We ran r²SCAN+SOC on MnCoAs2 (P-3m1) and found that its orbital moments (spins along [110], As) is 0.001 μB. We ran PBEsol+DMFT at 600 K with a fixed double counting on Mn3OF5 (C2/m) (double counting: fixed, bands: pbesol, kelvin: 600) and found that its magnetic ions' share of the states at the poorer edge of the gap by DMFT, taken as 0 if there is no gap or a wide band sets it is 34 %. We ran r²SCAN on PdTe (Fm-3m) and found that its permittivity at 633 nm (ε1) is -16 and its permittivity at 633 nm (ε2) is 3.2. When VTeSe4 (C2/m) is calculated with r²SCAN+rVV10, the elastic constant (C44) is 42.9 GPa, the elastic constant (C55) is 13.9 GPa, the elastic constant (C66) is 5.5 GPa, the elastic constant (C15) is -0.9 GPa, the elastic constant (C25) is -2.5 GPa and the elastic constant (C35) is -14.9 GPa. When BaCu3S3 (Pm-3n) is calculated with r²SCAN, the states at the Fermi level is 0.29 per eV per atom. We ran r²SCAN+rVV10 on PtS2 (P6_3mc) and found that its bulk over shear modulus is 1.67, its longitudinal sound speed is 3.51 km/s, its transverse sound speed is 2.02 km/s, its mean sound speed is 2.25 km/s, its Debye temperature is 249 K and its minimum lattice thermal conductivity is 0.58 W/(m K). We ran r²SCAN on Ca3ZnAl3Ge2 (P-62m) and found that its interband ε2 (3 eV) is 18 and its interband ε2 (5 eV) is 5.1. When Au(111) on HfO2(210) (polar orthorhombic hafnia structure) is calculated with r²SCAN+rVV10 (remark: this method failed a lab check: a work of adhesion's change between two substrates), the work of separation is 0.95 J/m², the work of adhesion (at most twice the metal's surface energy) is 0.95 J/m² and the contact angle is 103 degrees. When the (011) SrFe3(PO4)3 surface (Imma) (terminated by Sr over 2 O, a half layer of Fe, O and 2 P) is calculated with r²SCAN+U, the moment within spheres of topmost atoms (Fe) is 3.26 μB. We ran r²SCAN with the coupling to phonons on Ti2NbCN2 (P-3m1) and found that its Sommerfeld coefficient γ in r2SCAN is 6.72 mJ/(mol K²). We ran r²SCAN on InGa3Al4As8 (R3m) (cell parameters taken from InGa3Al4P8) and found that its lowest optical phonon at the zone centre (negative if imaginary) is 27.30 cm⁻¹. When MoVTe4 (P-3m1) is calculated with PBEsol+SOC, the net magnetic moment is 0.1 μB/atom. We ran r²SCAN+SOC on hole-type charge carriers in Sr2MgCrN4 (Pmmn) (remark: The undoped crystal's own electrons and holes change the coefficient by 10 μV/K or more up to 10¹⁸ per cm³ at 900 K, and the second set's often at heavier doping and lower temperature too. Those values hang on the gap, and on giving electrons and holes the same relaxation time. r2SCAN usually makes a gap too narrow. HSE06 gives these bands a gap of 1.97 eV) and found that its highest power factor over relaxation time (300 K) is 10 ×10¹⁰ W/(m K² s), its highest power factor over relaxation time (600 K) is 29 ×10¹⁰ W/(m K² s) and its highest power factor over relaxation time (900 K) is 42 ×10¹⁰ W/(m K² s). We ran r²SCAN on quartz-type BPO4 and found that its largest longitudinal e is 0.14 C/m², its largest longitudinal d is 1.0 pC/N, its largest shear d is 2.0 pC/N, its size of hydrostatic d is 0.0 pC/N, its largest longitudinal g is 20.6 mV m/N and its largest thickness coupling k2 is 0.2 %. We ran r²SCAN on Cu6GeWS8 (F-43m) and found that its net magnetic moment is 0.0 μB/atom. When a substitutional Nd impurity at the Pd site in PdI2O6 (Pbca, orthorhombic) (chemical potential limit: equilibrium with host decomposition phases) is calculated with r²SCAN+rVV10 with HSE06 band edges (remark: further charges may be stable), the formation energy with Fermi level in mid gap is 1.75 eV.